Compound & Symmetry & Functional & Result \\
\hline
orthorhombic GaLaBa2S5 & Pbcm, No. 57 & DFT (r2SCAN) & unit cell volume 934.6 Å³; number of formula units Z 4; volume per atom 25.96 Å³ \\
hexagonal silver gold indium oxide AgAuIn$_{2}$O$_{4}$ & P$\bar{6}$m2 & DFT (PBEsol) & unit cell volume (Z = 1) 117.1 Å³; volume per atom 14.64 Å³ \\
Ca2BN2F & Pnma & DFT (r2SCAN) & unit cell volume (Z = 4) 332.2 Å³; volume per atom 13.84 Å³ \\
tetragonal ordered PbMo$_{0.5}$W$_{0.5}$O$_{4}$ & I$\bar{4}$ & DFT (r2SCAN) & unit cell volume (24 atoms) 360.8 Å³ \\
orthorhombic Al$_{3}$P$_{2}$As & Imm2 & PET-OMAD-S (machine-learned potential) & unit cell volume 254.7 Å³; number of atoms in the cell 12 \\
orthorhombic intermetallic Ca$_{2}$Pt$_{2}$Zn & Immm & DFT (r2SCAN) & unit cell volume (10 atoms) 208.5 Å³ \\
Ca2Zn4In3Ga & P-4m2 & DFT (r2SCAN) & unit cell volume 216.3 Å³; number of formula units Z 1 \\
orthorhombic intermetallic V$_{12}$ZnGa$_{3}$ & Pmmm & DFT (r2SCAN) & unit cell volume (Z = 1) 215.5 Å³; volume per atom 13.47 Å³ \\
VMo2N3 & Pmn21 & DFT (PBE) & unit cell volume 115.1 Å³; number of formula units Z 2; volume per atom 9.590 Å³ \\
orthorhombic cadmium zinc selenide CdZnSe$_{2}$ & Pna2$_{1}$ & PET-MAD-S 1.6 (machine-learned potential) & unit cell volume 409.7 Å³; number of formula units Z 4 \\
trigonal Mg$_{2}$Ga$_{2}$O$_{2}$Se$_{3}$ & P$\bar{3}$m1 & r2SCAN+D3(BJ) & unit cell volume 164.7 Å³; number of atoms in the cell 9 \\
tetragonal cesium iron oxide Cs$_{13}$Fe$_{4}$O$_{17}$ & I4 & r2SCAN+U & unit cell volume (Z = 2) 1586 Å³ \\
rhombohedral ordered Mg$_{0.4}$Cd$_{0.6}$S$_{0.4}$Te$_{0.6}$ & R3m & DFT (PBEsol) & unit cell volume (hexagonal axes) 890.8 Å³; number of atoms in the cell 30 \\
tetragonal scandium cobalt rhodium silicide ScCoRhSi$_{2}$ & I$\bar{4}$m2 & rSCAN & unit cell volume 144.6 Å³; number of atoms in the cell 10; volume per atom 14.46 Å³ \\
cubic Re (rhenium) & Im$\bar{3}$m & DFT (r2SCAN) & unit cell volume (2 atoms) 29.70 Å³ \\
tetragonal lead titanium oxide & P4mm & r2SCAN+rVV10 & unit cell volume (Z = 1) 63.20 Å³ \\
orthorhombic terbium nickel germanide TbNiGe & Pnma & DFT (r2SCAN) & unit cell volume (Z = 4) 212.2 Å³; volume per atom 17.68 Å³ \\
trigonal Al$_{2}$NP & P3m1 & DFT (PBE) & unit cell volume 61.79 Å³; number of atoms in the cell 4 \\
rocksalt hafnium mononitride & - & AM05 & unit cell volume 90.19 Å³; number of atoms in the cell 8 \\
NiGeRuO5 & Pnma & r2SCAN+U & unit cell volume 375.0 Å³; number of atoms in the cell 32 \\
trigonal Mg$_{2}$Al$_{2}$S$_{2}$Se$_{3}$ & P$\bar{3}$m1 & HSE06+D3 & unit cell volume (9 atoms) 197.8 Å³; volume per atom 21.98 Å³ \\
fcc hafnium & - & WC & unit cell volume (4 atoms) 86.15 Å³; volume per atom 21.54 Å³ \\
PbCmV2O8 & I-4m2 & DFT (r2SCAN) & unit cell volume 341.3 Å³; number of atoms in the cell 24 \\
tetragonal barium indium oxide Ba$_{4}$InO & I4$_{1}$/a & DFT (PBEsol) & unit cell volume 1009 Å³; number of formula units Z 4 \\